Calculated properties

ZrCrAs [P-62m, No. 189]; r²SCAN+DMFT at 600 K with a fixed double counting; spectral weight on magnetic ions normalised to the total at the poorer edge of the DMFT energy gap, assigned 0 if there is no gap or a broad band sets it 0.00 %
Co3Ni2PdCu4 [P4/mmm], double counting: fixed, bands: pbesol, kelvin: 600; PBEsol+DMFT at 600 K with a fixed double counting; spectral weight on magnetic ions normalised to the total at the poorer edge of the DMFT energy gap, assigned 0 if there is no gap or a broad band sets it 0.00 %
Ti5Hg2C3 [R-3m, No. 166]; r²SCAN+DMFT at 600 K with a fixed double counting; spectral weight on magnetic ions normalised to the total at the poorer edge of the DMFT energy gap, assigned 0 if there is no gap or a broad band sets it 0.00 %
MnRh4In3 [P4/mmm]; r²SCAN+DMFT at 600 K with a fixed double counting; spectral weight on magnetic ions normalised to the total at the poorer edge of the DMFT energy gap, assigned 0 if there is no gap or a broad band sets it 0.00 %
corundum-type Ti2O3; PBEsol+DMFT at 600 K with a fixed double counting; spectral weight on magnetic ions normalised to the total at the poorer edge of the DMFT energy gap, assigned 0 if there is no gap or a broad band sets it 0.00 %
Ru3Si [P4/mmm]; PBEsol+DMFT at 600 K with a fixed double counting; spectral weight on magnetic ions normalised to the total at the poorer edge of the DMFT energy gap, assigned 0 if there is no gap or a broad band sets it 0.00 %
MnS2 [P42/nmc, No. 137], double counting: fixed, bands: r2scan, kelvin: 600; r²SCAN+DMFT at 600 K with a fixed double counting; spectral weight on magnetic ions normalised to the total at the poorer edge of the DMFT energy gap, assigned 0 if there is no gap or a broad band sets it 0.00 %
NbV6W2 [P-3m1, No. 164], double counting: fixed, bands: r2scan, kelvin: 600; r²SCAN+DMFT at 600 K with a fixed double counting; spectral weight on magnetic ions normalised to the total at the poorer edge of the DMFT energy gap, assigned 0 if there is no gap or a broad band sets it 0.00 %
Ti6MnAs [Pm-3], double counting: fixed, bands: pbesol, kelvin: 600; PBEsol+DMFT at 600 K with a fixed double counting; spectral weight on magnetic ions normalised to the total at the poorer edge of the DMFT energy gap, assigned 0 if there is no gap or a broad band sets it 0.00 %
MoRu4Ga3 [I4/mmm, No. 139]; r²SCAN+DMFT at 600 K with a fixed double counting; spectral weight on magnetic ions normalised to the total at the poorer edge of the DMFT energy gap, assigned 0 if there is no gap or a broad band sets it 0.00 %
HfIrZn [Cmcm, No. 63]; r²SCAN+DMFT at 600 K with a fixed double counting; spectral weight on magnetic ions normalised to the total at the poorer edge of the DMFT energy gap, assigned 0 if there is no gap or a broad band sets it 0.00 %
L10 CoPd, double counting: fixed, bands: r2scan, kelvin: 600; r²SCAN+DMFT at 600 K with a fixed double counting; spectral weight on magnetic ions normalised to the total at the poorer edge of the DMFT energy gap, assigned 0 if there is no gap or a broad band sets it 0.00 %
V3Mn4Ga [Im-3m, No. 229], double counting: fixed, bands: pbesol, kelvin: 600; PBEsol+DMFT at 600 K with a fixed double counting; spectral weight on magnetic ions normalised to the total at the poorer edge of the DMFT energy gap, assigned 0 if there is no gap or a broad band sets it 0.00 %
Ca2La3Fe2Nb2P2N7 [I4/mmm], double counting: fixed, bands: r2scan, kelvin: 600; r²SCAN+DMFT at 600 K with a fixed double counting; spectral weight on magnetic ions normalised to the total at the poorer edge of the DMFT energy gap, assigned 0 if there is no gap or a broad band sets it 0.00 %
ZrNbMn2B8 [P2/m, No. 10], double counting: fixed, bands: r2scan, kelvin: 600; r²SCAN+DMFT at 600 K with a fixed double counting; spectral weight on magnetic ions normalised to the total at the poorer edge of the DMFT energy gap, assigned 0 if there is no gap or a broad band sets it 0.00 %
Nb3Fe8Al [P3m1, No. 156]; PBEsol+DMFT at 600 K with a fixed double counting; spectral weight on magnetic ions normalised to the total at the poorer edge of the DMFT energy gap, assigned 0 if there is no gap or a broad band sets it 0.00 %; average long-lived magnetic moment of the Fe atoms from DMFT 0.81 μB
φ-Mn3Al10, double counting: fixed, bands: r2scan, kelvin: 600; r²SCAN+DMFT at 600 K with a fixed double counting; spectral weight on magnetic ions normalised to the total at the poorer edge of the DMFT energy gap, assigned 0 if there is no gap or a broad band sets it 0.00 %
tetragonal LiMnO2 [I41/amd, No. 141]; PBEsol+DMFT at 600 K; spectral weight on magnetic ions normalised to the total at the poorer edge of the DMFT energy gap, assigned 0 if there is no gap or a broad band sets it 63 %
Fe3Al2B2 [Cmmm, No. 65]; r²SCAN+DMFT at 600 K with a fixed double counting; spectral weight on magnetic ions normalised to the total at the poorer edge of the DMFT energy gap, assigned 0 if there is no gap or a broad band sets it 0.00 %; average long-lived magnetic moment of the Fe atoms from DMFT 0.54 μB
MnFeB2 [Amm2, No. 38]; PBEsol+DMFT at 600 K with a fixed double counting; spectral weight on magnetic ions normalised to the total at the poorer edge of the DMFT energy gap, assigned 0 if there is no gap or a broad band sets it 0.00 %
K3MgHf2Ti2Te10 [P-1, No. 2], double counting: fixed, bands: r2scan, kelvin: 300; r²SCAN+DMFT at 300 K with a fixed double counting; spectral weight on magnetic ions normalised to the total at the poorer edge of the DMFT energy gap, assigned 0 if there is no gap or a broad band sets it 0.00 %
Li3Fe2O5 [C2/c, No. 15]; PBEsol+DMFT at 600 K; spectral weight on magnetic ions normalised to the total at the poorer edge of the DMFT energy gap, assigned 0 if there is no gap or a broad band sets it 0.00 %
Mg2NiTi5N8 [R-3m, No. 166]; PBEsol+DMFT at 600 K with a fixed double counting; spectral weight on magnetic ions normalised to the total at the poorer edge of the DMFT energy gap, assigned 0 if there is no gap or a broad band sets it 0.00 %
Na4PbTi3(CN2)8 [R-3m, No. 166], double counting: fixed, bands: r2scan, kelvin: 600; r²SCAN+DMFT at 600 K with a fixed double counting; spectral weight on magnetic ions normalised to the total at the poorer edge of the DMFT energy gap, assigned 0 if there is no gap or a broad band sets it 0.00 %
Co6Ni2B [P4/mmm, No. 123], double counting: fixed, bands: pbesol, kelvin: 600; PBEsol+DMFT at 600 K with a fixed double counting; spectral weight on magnetic ions normalised to the total at the poorer edge of the DMFT energy gap, assigned 0 if there is no gap or a broad band sets it 0.00 %; average long-lived magnetic moment of the Co atoms from DMFT 0.96 μB
Fe7Ge [P4/mmm, No. 123], double counting: fixed, bands: r2scan, kelvin: 600; r²SCAN+DMFT at 600 K with a fixed double counting; spectral weight on magnetic ions normalised to the total at the poorer edge of the DMFT energy gap, assigned 0 if there is no gap or a broad band sets it 0.00 %; average long-lived magnetic moment of the Fe atoms from DMFT 1.63 μB
Zr3NbFe8 [P-4m2, No. 115], double counting: fixed, bands: r2scan, kelvin: 600; r²SCAN+DMFT at 600 K with a fixed double counting; spectral weight on magnetic ions normalised to the total at the poorer edge of the DMFT energy gap, assigned 0 if there is no gap or a broad band sets it 0.00 %
Ca2TiVN4 [P4mm]; PBEsol+DMFT at 600 K with a fixed double counting; spectral weight on magnetic ions normalised to the total at the poorer edge of the DMFT energy gap, assigned 0 if there is no gap or a broad band sets it 0.00 %
Mn4C3N [P-6m2], double counting: fixed, bands: pbesol, kelvin: 600; PBEsol+DMFT at 600 K with a fixed double counting; spectral weight on magnetic ions normalised to the total at the poorer edge of the DMFT energy gap, assigned 0 if there is no gap or a broad band sets it 0.00 %; average long-lived magnetic moment of the Mn atoms from DMFT 0.18 μB
Sr4TiV3O12 [Im-3m, No. 229], double counting: following, bands: r2scan, kelvin: 600; r²SCAN+DMFT at 600 K; spectral weight on magnetic ions normalised to the total at the poorer edge of the DMFT energy gap, assigned 0 if there is no gap or a broad band sets it 0.00 %
ZrCo3Rh4 [P4/mmm, No. 123], double counting: fixed, bands: r2scan, kelvin: 600; r²SCAN+DMFT at 600 K with a fixed double counting; spectral weight on magnetic ions normalised to the total at the poorer edge of the DMFT energy gap, assigned 0 if there is no gap or a broad band sets it 0.00 %
Mn2As [P4/nmm], double counting: fixed, kelvin: 600; r²SCAN+DMFT at 600 K with a fixed double counting; spectral weight on magnetic ions normalised to the total at the poorer edge of the DMFT energy gap, assigned 0 if there is no gap or a broad band sets it 0.00 %